Calculated properties

| Crystal | Symmetry | Case | Theory | Remark | Theoretical bandgap [eV] |
|---|---|---|---|---|---|
| Cs2MgPu2S6 | C2/m, monoclinic | - | r²SCAN+rVV10 | - | 0.62 |
| AgAu5Zn6 | Immm, orthorhombic | - | r²SCAN | - | 0.00 |
| NaNd(CO3)2 | Pmc2_1, orthorhombic | - | HSE06 | 4f levels left out | 6.68 |
| InAl2GaAs2Sb2 | Pm, monoclinic | (010)-plane biaxial strain: -1.5% | PBEsol | - | 0.18 |